Calculated properties

P21/m Ta2Se3(10-1) on P-3m1 Ba3MgNb2O9(11-20); r²SCAN+rVV10; shortest distance across 1.94 Å; interface dipole 1.27 eV
R-3m PdCoO2(0001) on P63/mmc MoSe2(0001); r²SCAN+rVV10; shortest distance across 2.38 Å; interface dipole -0.11 eV
tetragonal W5Si3(100) on top of SiC(100) (F-43m); r²SCAN+rVV10; shortest distance across 1.83 Å; interface dipole -1.33 eV
hexagonal AuSn(10-11) on top of rhombohedral KNdTe2(10-14); r²SCAN+rVV10; shortest distance across 2.73 Å; interface dipole 0.923 eV
cubic FeNi3(111) on top of orthorhombic AlTaO4(010); r²SCAN+rVV10; shortest distance across 1.99 Å; interface dipole 1.07 eV
orthorhombic V2B3(010) on top of cubic NaH(100); r²SCAN+rVV10; shortest distance across 1.82 Å; interface dipole 2.68 eV
cubic InTe(100) on top of rhombohedral SrZrN2(10-14); r²SCAN+rVV10; shortest distance across 2.15 Å; interface dipole 1.39 eV
TaN(11-20) (P-62m) on top of hexagonal BaAgSb(11-20); r²SCAN+rVV10; shortest distance across 2.17 Å
cubic PtSn2(111) on top of rhombohedral RbErO2(10-14); r²SCAN+rVV10; shortest distance across 2.15 Å; interface dipole 2.52 eV
hexagonal Ti3SiC2(0001) on top of monoclinic LaNbO4(110); r²SCAN+rVV10; shortest distance across 1.95 Å; interface dipole 3.40 eV
trigonal Ta2C(0001) on top of InSe(0001) (P-6m2); r²SCAN+rVV10; shortest distance across 2.53 Å; interface dipole -0.0371 eV
cubic Pt(111) on top of cubic AlSb(111)B, coincidence cell 3; r²SCAN+rVV10; shortest distance across 2.42 Å; interface dipole 0.828 eV
orthorhombic Cu3Al(100) on top of orthorhombic PbCl2(001); r²SCAN+rVV10; shortest distance across 2.49 Å; interface dipole 0.82 eV
cubic ZnAl2S4(100) on top of trigonal GeO2(10-11); r²SCAN+rVV10; shortest distance across 1.71 Å
cubic Al(110) on top of orthorhombic Cu3AsS4(010); r²SCAN+rVV10; shortest distance across 2.21 Å; interface dipole -0.916 eV
cubic Al(111) on top of orthorhombic MgSiN2(100); r²SCAN+rVV10; shortest distance across 1.89 Å; interface dipole 0.65 eV
P3121 GeO2(10-10) on P63/mmc InGaO3(0001); r²SCAN+rVV10; shortest distance across 1.73 Å; interface dipole 1.89 eV
orthorhombic HfGe2(021) on top of tetragonal AgGaS2(101); r²SCAN+rVV10; shortest distance across 2.38 Å; interface dipole 0.24 eV
tetragonal TiAlN2(001) [rock salt (100)] on top of rhombohedral Bi2Te3(0001); r²SCAN+rVV10; shortest distance across 2.93 Å
cubic TmAu(110) on top of cubic CdS(110); r²SCAN+rVV10; shortest distance across 2.62 Å; interface dipole -1.02 eV
orthorhombic Cr3C2(001) on top of triclinic HfZrO4(101) [baddeleyite (-101)]; r²SCAN+rVV10; shortest distance across 1.86 Å; interface dipole 1.45 eV
cubic ScS(100) on top of cubic MgS(100); r²SCAN+rVV10; shortest distance across 2.59 Å; interface dipole 0.119 eV
P3221 SiO2(01-11) on P42/mcm AgTaF6(102); r²SCAN+rVV10; shortest distance across 1.58 Å
cubic RuAl(110) on top of orthorhombic YCrO3(100); r²SCAN+rVV10; shortest distance across 1.91 Å; interface dipole 1.30 eV